intermetallic SrNiRhSn$_{2}$ (P4/nmm, #129), neutral vacant Sr site, μ_Sr at the Sr-rich limit | r²SCAN | E$_{f}$ 3.51 eV
iron gallium germanide (FeGaGe) (Fddd, #70), neutral vacant Fe site, μ_Fe at the Fe-rich limit | r²SCAN | E$_{f}$ 1.04 eV
yttrium silicide (YSi$_{3}$) (I4/mmm, #139), neutral vacant Y site, 4d site (0, 0.5, 0.25), under Y-rich conditions | r²SCAN | E$_{f}$ 2.72 eV
zirconium palladium telluride (Zr$_{2}$Pd$_{3}$Te$_{10}$) (P$\bar{1}$, #2), neutral vacant Te site (site 1 of 5), 30-site supercell, all Δμ = 0 relative to the elemental phases | r2SCAN-L (remark: doubtful: it includes the strain energy of another functional's geometry) | E$_{f}$ 1.05 eV
lead cadmium tin sulfide (Pb$_{3}$CdSnS$_{5}$) (Cm, #8), neutral vacant Pb site (site 2 of 3), 30-site supercell, all Δμ = 0 relative to the elemental phases | HSE06 (remark: doubtful: it includes the strain energy of another functional's geometry) | E$_{f}$ 1.17 eV
strontium magnesium nitride (SrMg$_{2}$N$_{2}$) (P$\bar{3}$m1, #164), neutral vacant Mg site, μ_Mg at the Mg-rich limit | r²SCAN | E$_{f}$ 4.16 eV
potassium silver selenide (KAgSe) (P4/nmm, #129), neutral vacant K site, 24-site supercell, all Δμ = 0 relative to the elemental phases | r2SCAN+D3(BJ)-ATM | E$_{f}$ 2.62 eV
Gd3AlC (Pm-3m), neutral Gd vacancy, Gd-rich | r²SCAN | E$_{f}$ 3.53 eV
Pt2Te3 (R-3m), neutral Pt vacancy, site 6c at 0 0 0.15, Pt-rich | r2SCAN+rVV10 | E$_{f}$ 2.17 eV
Mn2Cr3FeO8 (R-3m), neutral Cr vacancy, 28-atom cell, from the pure elements | r²SCAN | E$_{f}$ 6.41 eV
intermetallic Ti$_{6}$GaSn$_{2}$ (P31m, #157), neutral vacant Sn site, 27-site supercell, all Δμ = 0 relative to the elemental phases | MACE-MPA-0 (machine-learned potential) | E$_{f}$ 3.18 eV
Mg$_{2}$Zn$_{16}$P$_{6}$Se$_{9}$ (F222, #22), neutral vacant Zn site, μ_Zn at the Zn-rich limit | r2SCAN+rVV10 | E$_{f}$ 0.69 eV
rocksalt cerium monoxide, neutral vacant Ce site, 32-atom simulation cell, Ce-rich chemical potentials | SevenNet-l3i5 (machine-learned potential) | E$_{f}$ 1.88 eV
intermetallic V$_{2}$Mo$_{2}$Al$_{3}$ (R$\bar{3}$m, #166), neutral vacant Mo site, 28-site supercell, all Δμ = 0 relative to the elemental phases | PBEsol | E$_{f}$ 2.03 eV
scandium rhodium nickel boride (ScRh$_{2}$NiB) (P4/mmm, #123), neutral Rh-on-Sc antisite, 30-site supercell, all Δμ = 0 relative to the elemental phases | PET-OMat-S (machine-learned potential) | E$_{f}$ 4.53 eV
stillwellite-type LaSiBO$_{5}$ (P3$_{1}$, #144), neutral vacant Si site, μ_Si at the Si-rich limit | r²SCAN | E$_{f}$ 11.78 eV
intermetallic NiCu$_{2}$ (P$\bar{3}$m1, #164), neutral vacant Ni site, 27-atom simulation cell, Cu-rich chemical potentials | HSE06 (remark: doubtful: it includes the strain energy of another functional's geometry) | E$_{f}$ -0.91 eV
rubidium aluminum antimonide (Rb$_{6}$AlSb$_{3}$) (P2$_{1}$/m, #11), neutral Rb self-interstitial, 40-site supercell, all Δμ = 0 relative to the elemental phases | r²SCAN (remark: doubtful) | E$_{f}$ 1.47 eV
Hf$_{3}$C$_{2}$N (P$\bar{3}$m1, #164), neutral vacant N site, μ_N at the N-rich limit | r²SCAN | E$_{f}$ 3.54 eV
Pa2CuAu3 (Fmmm), neutral Cu vacancy, Cu-rich | r²SCAN | E$_{f}$ 1.16 eV
CuIn2Se3Cl (P1), neutral Cu vacancy, 35-atom cell, from the pure elements | LDA (remark: doubtful: it includes the strain energy of another functional's geometry) | E$_{f}$ 1.06 eV
intermetallic VCuGa$_{2}$ (P4/mmm, #123), neutral vanadium-on-Ga antisite, 32-site supercell, all Δμ = 0 relative to the elemental phases | PBEsol | E$_{f}$ 0.61 eV
Pb$_{3}$Cd$_{3}$S$_{4}$Se$_{2}$ (Cm, #8), neutral S-on-Se antisite (next to 3 Cd and 1 Pb), 36-site supercell, all Δμ = 0 relative to the elemental phases | mBEEF (remark: doubtful: it includes the strain energy of another functional's geometry) | E$_{f}$ -0.18 eV
calcium copper iridium oxide (CaCu$_{3}$Ir$_{4}$O$_{12}$) (Im$\bar{3}$, #204), neutral vacant Ca site, μ_Ca at the Ca-rich limit | r²SCAN | E$_{f}$ 6.28 eV
yttrium silicide (Y$_{5}$Si$_{4}$) (Pnma, #62), neutral vacant Si site, Wyckoff position 8d at (0.14, 0.04, 0.97), in the Si-rich limit | r²SCAN | E$_{f}$ 2.46 eV
palladium silver sulfide (Pd$_{2}$AgS$_{3}$) (P$\bar{3}$m1, #164), neutral vacant Pd site (6-fold site), 36-site supercell, all Δμ = 0 relative to the elemental phases | r2SCAN+rVV10 (remark: doubtful: it includes the strain energy of another functional's geometry) | E$_{f}$ 3.24 eV
Al$_{2}$B$_{2}$P$_{3}$Sb (R3m, #160), neutral vacant P site (site 3 of 3), 32-site supercell, all Δμ = 0 relative to the elemental phases | PBEsol | E$_{f}$ 2.72 eV
Si$_{6}$C$_{5}$Ge (C222, #21), neutral Ge-on-Si antisite (3-fold site), 72-site supercell, all Δμ = 0 relative to the elemental phases | PBEsol (remark: doubtful: the cell isn't fully relaxed) | E$_{f}$ 0.92 eV
Zr2B (R3m), neutral Zr vacancy (site 1 of 4), 24-atom cell, Zr-rich | r2SCAN-L (remark: doubtful: it includes the strain energy of another functional's geometry) | E$_{f}$ 3.75 eV
Ga$_{8}$P$_{3}$As$_{5}$ (R3m, #160), neutral O at an interstitial site, 48-site supercell, all Δμ = 0 relative to the elemental phases | MS0 (remark: doubtful: it includes the strain energy of another functional's geometry) | E$_{f}$ -1.70 eV
strontium gold germanide (SrAu$_{3}$Ge) (C2/m, #12), neutral Sr self-interstitial, 30-site supercell, all Δμ = 0 relative to the elemental phases | PBEsol | E$_{f}$ 0.15 eV
calcium copper oxide (Ca$_{3}$Cu$_{2}$O$_{5}$) (Immm, #71), neutral vacant Cu site, 50-site supercell, all Δμ = 0 relative to the elemental phases | AM05 (remark: doubtful: it includes the strain energy of another functional's geometry) | E$_{f}$ 1.23 eV